{"formula": "chalcopyrite CdSiSb2", "xc": "HSE06+D3", "unit cell volume (16 atoms) [Å³]": 460.6, "volume per atom [Å³]": 28.79}
{"formula": "HfSe2S3", "sg": "Cmcm", "xc": "r2SCAN+rVV10", "unit cell volume (24 atoms) [Å³]": 577.7}
{"formula": "hexagonal La2O3", "sg": "P-3m1", "xc": "LAK", "unit cell volume [Å³]": 84.84, "number of formula units Z": 1, "volume per atom [Å³]": 16.97}
{"formula": "Mo2TaWN2", "sg": "P4mm", "xc": "PET-OMat-S (machine-learned potential)", "unit cell volume (Z = 1) [Å³]": 73.97}
{"formula": "MoSTe", "sg": "R3m", "xc": "optB88-vdW", "unit cell volume (hexagonal axes) [Å³]": 199.3, "number of formula units Z": 3}
{"formula": "Zn3STe2", "sg": "P3m1", "xc": "Stillinger-Weber (force field)", "unit cell volume (Z = 1) [Å³]": 153.0, "volume per atom [Å³]": 25.49}
{"formula": "RbLiTe", "sg": "P-6m2", "xc": "PET-OMat-S+D3(BJ) (machine-learned potential)", "unit cell volume [Å³]": 98.38, "number of formula units Z": 1}
{"formula": "BaAg2Sb4", "sg": "Fddd", "xc": "r2SCAN meta-GGA", "unit cell volume [Å³]": 1799, "number of atoms in the cell": 56, "volume per atom [Å³]": 32.12}
{"formula": "CsAcTeSe", "sg": "R3m", "xc": "DFT (PBEsol)", "unit cell volume (hexagonal axes, Z = 3) [Å³]": 489.5}
{"formula": "Ca7Pt24GeO48", "sg": "Cmm2", "xc": "HSE06 hybrid DFT", "unit cell volume [Å³]": 1874, "number of atoms in the cell": 160, "volume per atom [Å³]": 11.71}
{"formula": "zinc-blende MnN", "sg": "F-43m", "xc": "PET-OMat-S (machine-learned potential)", "unit cell volume (Z = 4) [Å³]": 79.71, "volume per atom [Å³]": 9.964}
{"formula": "Pb5GeSe3S3", "sg": "P4/mmm", "xc": "DFT (PBEsol)", "unit cell volume [Å³]": 313.1, "number of formula units Z": 1}
{"formula": "BaSnSb2S6", "sg": "P21/c", "xc": "r2SCAN+rVV10", "unit cell volume (Z = 8) [Å³]": 2035, "volume per atom [Å³]": 25.44}
{"formula": "ordered W0.5Mo0.5O3", "sg": "Pc", "xc": "r2SCAN+U", "unit cell volume [Å³]": 210.7, "number of atoms in the cell": 16, "volume per atom [Å³]": 13.17}
{"formula": "CsK2LiGe2Si2", "sg": "P212121", "xc": "r2SCAN meta-GGA", "unit cell volume [Å³]": 992.0, "number of atoms in the cell": 32}
{"formula": "Ti6SiC2", "sg": "P-6", "xc": "r2SCAN meta-GGA", "unit cell volume (Z = 1) [Å³]": 115.8}
{"formula": "KNa3S2", "sg": "P-4m2", "xc": "r2SCAN meta-GGA", "unit cell volume [Å³]": 154.6, "number of formula units Z": 1}
{"formula": "Hf2ReCu", "sg": "Fm-3m", "xc": "r2SCAN+rVV10", "unit cell volume [Å³]": 271.7, "number of atoms in the cell": 16}
{"formula": "F", "sg": "I4/m", "xc": "r2SCAN+D3(BJ)", "remark": "doubtful", "unit cell volume [Å³]": 252.8, "number of atoms in the cell": 16}
{"formula": "L12 YPd3", "xc": "PET-OMATPES (a learned potential that was trained on r2SCAN), at its own relaxed structure and not DFT's", "unit cell volume [Å³]": 68.92, "number of formula units Z": 1, "volume per atom [Å³]": 17.23}
{"formula": "VPd", "sg": "Pmma", "xc": "r2SCAN meta-GGA", "unit cell volume [Å³]": 55.82, "number of atoms in the cell": 4}
{"formula": "ordered Zr0.5Ti0.5O2", "sg": "P2/c", "xc": "PET-OMat-S (machine-learned potential)", "unit cell volume [Å³]": 157.9, "number of atoms in the cell": 12, "volume per atom [Å³]": 13.16}
{"formula": "MgHg2In6P5S4", "sg": "I-4m2", "xc": "r2SCAN+rVV10", "unit cell volume [Å³]": 921.6, "number of formula units Z": 2, "volume per atom [Å³]": 25.60}
{"formula": "In7P2AsSb4", "sg": "R3m", "xc": "PET-OMAD-S (machine-learned potential)", "unit cell volume (hexagonal axes) [Å³]": 1298, "number of atoms in the cell": 42}